{"compound": "HfMnRh4Zn2", "space_group": "No. 123", "method": "r²SCAN", "ΔE_f [eV/atom]": -0.70}
{"compound": "Ac4Se3SCl4", "space_group": "No. 215", "method": "r²SCAN", "mean electronic dielectric constant ε_∞": 4.501, "orientationally averaged refractive index in the long-wavelength limit": 2.122, "birefringence n_∥ − n_⊥ relative to the optic axis": 0.000}
{"compound": "ramsdellite TiO2", "space_group": "No. 62", "system": "external pressure of 10 GPa", "method": "PET-OMAD-S (machine-learned potential)", "frequency of the lowest Γ-point optical mode (negative values denote imaginary frequencies) [cm-1]": 97.17}
{"compound": "C6H4N2S2", "space_group": "No. 19", "method": "r2SCAN+rVV10", "number of electrons in occupied 3p states per S atom": 3.8, "occupied S 3p band center relative to the valence band maximum [eV]": -3.79}
{"compound": "NaGaAs", "space_group": "C2/m", "method": "GGA-PBEsol", "frequency of the lowest Γ-point optical mode (negative values denote imaginary frequencies) [cm-1]": 77.10}
{"compound": "TiPdGe", "space_group": "P63mc", "method": "r²SCAN", "absolute value of eQV_zz/h at the palladium nucleus [MHz]": 4.15, "highest Pd NQR frequency [MHz]": 1.13, "EFG V_zz (Ge) [×10²¹ V/m²]": 6.54, "η of the EFG at Ge": 0.05, "absolute value of eQV_zz/h at the germanium nucleus [MHz]": 31.0, "highest Ge NQR frequency [MHz]": 5.16}
{"compound": "MnNi6Sn", "space_group": "P-6m2", "method": "r²SCAN", "ε′(633 nm)": -11, "imaginary dielectric function ε_2(633 nm)": 23}
{"compound": "Bi2O2.833S0.167", "space_group": "No. 14", "system": "random alloy", "method": "HSE", "calculated E_g [eV]": 3.17}
{"compound": "MgZrInGa", "space_group": "Pmmm", "method": "r²SCAN", "free-carrier plasma frequency [eV]": 5.11, "rms electron group velocity at E_F [×10⁵ m/s]": 8.22, "ρλ [×10⁻¹⁶ Ω m²]": 16.6, "ω_p,min [eV]": 4.87, "largest principal value of ω_p [eV]": 5.35, "electrical resistivity times electron mean free path (ρ·λ) for transport along the best axis [×10⁻¹⁶ Ω m²]": 15.9}
{"compound": "C6H24I2N4O2", "space_group": "No. 14", "method": "HSE", "calculated E_g [eV]": 5.47}
{"compound": "hR24-WB3", "space_group": "No. 166", "method": "GGA-PBEsol", "remark": "without LO-TO splitting", "highest phonon wavenumber at q = 0 (without LO–TO splitting) [cm-1]": 982}
{"compound": "MgGa3", "space_group": "I4/mmm", "method": "GGA-PBEsol", "phonon resistivity ρ_ph perpendicular to c at T = 300 K [micro-ohm cm]": 9.676, "phonon contribution to the c-axis resistivity at 300 K [micro-ohm cm]": 10.43, "electron-phonon coupling constant λ": 0.880, "electronic mean free path at T = 300 K [nm]": 7.778}